Computed values

## orthorhombic Al4O10SiSn (No. 38)
r2SCAN results
cell volume (32 atoms): 322.0 Å³

## orthorhombic Cd2STe (No. 31)
rVV10 results
cell volume V: 246.2 Å³
number of formula units Z: 2
volume per atom: 30.77 Å³

## Mn3H13P7O17 (P1)
r2SCAN+U+rVV10 results
cell volume (Z = 2): 951.2 Å³
volume per atom: 11.89 Å³

## rhombohedral indium(I) selenide (In2Se) (No. 166)
HSE06 results
unit cell volume (hexagonal axes): 500.2 Å³
number of atoms in the cell: 18

## orthorhombic C2HCl5 (No. 62)
rVV10 results
unit cell volume: 658.3 Å³
number of formula units Z: 4
volume per atom: 20.57 Å³

## ScMoN3 (Cmcm)
PBEsol results
volume of the conventional unit cell: 237.1 Å³
number of atoms in the cell: 20

## LaZrPd2 (P4/mmm)
r2SCAN results
volume of the unit cell (4 atoms): 86.07 Å³

## monoclinic aluminum antimonate (AlSbO4) (No. 14)
PBE results
cell volume: 128.2 Å³
number of atoms in the cell: 12

## hexagonal dicalcium stannide (Ca2Sn) (No. 194)
PBE results
conventional cell volume (Z = 2): 183.9 Å³

## trigonal In8S3Se5 (No. 156)
PET-OMat-S+D3(BJ) (machine-learned potential) results
unit cell volume (16 atoms): 452.3 Å³

## orthorhombic GeIrLiO4 (No. 74)
r2SCAN results
unit cell volume: 300.4 Å³
number of formula units Z: 4

## tetragonal As2LaNiPd (No. 119)
rMS-RPBEl results
conventional cell volume: 183.4 Å³
number of atoms in the cell: 10